{"formula": "ScZrB24", "sg": "R-3m", "xc": "r²SCAN", "CIE 1976 lightness": 60, "CIELAB a*": -10, "color parameter b*": -12, "CIELAB chroma": 16}
{"formula": "La2Pt4CuAl3", "sg": "P-4m2", "xc": "r²SCAN", "CIE 1976 lightness": 77, "CIELAB a*": 6, "color parameter b*": 0.00, "CIELAB chroma": 6}
{"formula": "Zr4CO", "sg": "P2/m", "xc": "r²SCAN", "CIE 1976 lightness": 73, "CIELAB a*": 1, "color parameter b*": 5, "CIELAB chroma": 5}
{"formula": "Mg2ZrNb3N6", "sg": "C2/m", "xc": "r²SCAN", "CIE 1976 lightness": 73, "CIELAB a*": 5, "color parameter b*": 10, "CIELAB chroma": 11}
{"formula": "BaSb2", "sg": "P2_1/m", "xc": "r2SCAN+rVV10", "CIE 1976 lightness": 71, "CIELAB a*": 1, "color parameter b*": -3, "CIELAB chroma": 3}
{"formula": "InNb3S6", "sg": "P6_3/mcm", "xc": "r²SCAN", "CIE 1976 lightness": 68, "CIELAB a*": -3, "color parameter b*": -3, "CIELAB chroma": 4}
{"formula": "TaNb2W", "sg": "Fm-3m", "xc": "r²SCAN", "CIE 1976 lightness": 79, "CIELAB a*": 0.00, "color parameter b*": 2, "CIELAB chroma": 2}
{"formula": "Sr2Ir2Ga", "sg": "C2/c", "xc": "r²SCAN", "CIE 1976 lightness": 73, "CIELAB a*": -2, "color parameter b*": 1, "CIELAB chroma": 2}
{"formula": "YNiCuGa2", "sg": "I-4m2", "xc": "r²SCAN", "CIE 1976 lightness": 76, "CIELAB a*": -1, "color parameter b*": 9, "CIELAB chroma": 9}
{"formula": "Pt4CuZnAl2", "sg": "R-3m", "xc": "r²SCAN", "CIE 1976 lightness": 77, "CIELAB a*": 1, "color parameter b*": 8, "CIELAB chroma": 8}
{"formula": "CaAgSi", "sg": "Imm2", "xc": "r²SCAN", "CIE 1976 lightness": 74, "CIELAB a*": -3, "color parameter b*": -6, "CIELAB chroma": 6}
{"formula": "Ti3PdC", "sg": "I4/mcm", "xc": "r²SCAN", "CIE 1976 lightness": 74, "CIELAB a*": 1, "color parameter b*": -7, "CIELAB chroma": 7}
{"formula": "BaCaSi", "sg": "P-62m", "xc": "r²SCAN", "CIE 1976 lightness": 74, "CIELAB a*": 1, "color parameter b*": 6, "CIELAB chroma": 6}
{"formula": "ErSi2", "sg": "I41/amd", "xc": "r²SCAN", "CIE 1976 lightness": 83, "CIELAB a*": -1, "color parameter b*": 4, "CIELAB chroma": 4}
{"formula": "La2IrZnIn", "sg": "P21/m", "xc": "r²SCAN", "CIE 1976 lightness": 78, "CIELAB a*": 1, "color parameter b*": 3, "CIELAB chroma": 3}
{"formula": "Y3Ag5Al6", "sg": "Immm", "xc": "r²SCAN", "CIE 1976 lightness": 81, "CIELAB a*": 1, "color parameter b*": 6, "CIELAB chroma": 6}
{"formula": "Ba3Pt7In2", "sg": "R-3m", "xc": "r²SCAN", "CIE 1976 lightness": 80, "CIELAB a*": -1, "color parameter b*": 6, "CIELAB chroma": 6}
{"formula": "TiPdPtGa", "sg": "I-4m2", "xc": "r²SCAN", "CIE 1976 lightness": 77, "CIELAB a*": -1, "color parameter b*": 1, "CIELAB chroma": 2}
{"formula": "CaLaIr2Ga", "sg": "Imm2", "xc": "r²SCAN", "CIE 1976 lightness": 73, "CIELAB a*": 3, "color parameter b*": 4, "CIELAB chroma": 5}
{"formula": "BaAg2As2", "sg": "I4/mmm", "xc": "r²SCAN", "CIE 1976 lightness": 72, "CIELAB a*": 0.00, "color parameter b*": 6, "CIELAB chroma": 6}
{"formula": "Ca2ZrIr4Ge3", "sg": "P-4m2", "xc": "r²SCAN", "CIE 1976 lightness": 72, "CIELAB a*": 7, "color parameter b*": -1, "CIELAB chroma": 7}
{"formula": "Nb6PtGe", "sg": "Pm-3", "xc": "r²SCAN", "CIE 1976 lightness": 85, "CIELAB a*": 2, "color parameter b*": 3, "CIELAB chroma": 4}
{"formula": "Ni2AsS2", "sg": "P6_3/mmc", "xc": "r2SCAN+rVV10", "CIE 1976 lightness": 76, "CIELAB a*": 3, "color parameter b*": -8, "CIELAB chroma": 9}
{"formula": "TaZnGa2", "sg": "P4/mmm", "xc": "r²SCAN", "CIE 1976 lightness": 75, "CIELAB a*": 4, "color parameter b*": 6, "CIELAB chroma": 7}